DFT results

| crystal | symmetry | method | result |
|---|---|---|---|
| LiTlSnTe2 | P4/nmm | GGA-PBE | volume of the conventional unit cell 329.9 Å³; number of formula units Z 2 |
| Fr3CuAg2P2 | C2/m | HSE06 | volume of the conventional unit cell 526.9 Å³; number of formula units Z 2 |
| α-potassium tetrahydroaluminate | - | r²SCAN | volume of the conventional unit cell (Z = 4) 364.1 Å³ |
| Rb2NaNbF6 | I4/mmm | r²SCAN | volume of the conventional unit cell 324.0 Å³; number of formula units Z 2 |
| ZrSiC2 | P6_3mc | GGA-PBEsol | volume of the conventional unit cell (Z = 2) 105.0 Å³; volume per atom 13.12 Å³ |
| AgSn2 | I4/mcm | PET-OMat-S (machine-learned potential) | volume of the conventional unit cell 288.3 Å³; number of atoms in the cell 12; volume per atom 24.02 Å³ |
| CeNiP | P6_3/mmc | r²SCAN | volume of the conventional unit cell 215.6 Å³; number of atoms in the cell 12; volume per atom 17.97 Å³ |
| C16 FeZr2 | - | HSE06 | volume of the conventional unit cell 221.6 Å³; number of atoms in the cell 12 |
| Pb3Sn2CdTe6 | C2/m | HSE06 | volume of the conventional unit cell (24 atoms) 781.9 Å³; volume per atom 32.58 Å³ |
| Zn3HfO5 | Pca2_1 | r²SCAN | volume of the conventional unit cell (36 atoms) 410.4 Å³ |
| Sr2Pt2In | C2/c | r²SCAN+rVV10 | volume of the conventional unit cell 495.4 Å³; number of atoms in the cell 20; volume per atom 24.77 Å³ |
| VTcBr6 | P-31m | r²SCAN+U+rVV10 | volume of the conventional unit cell (8 atoms) 224.9 Å³ |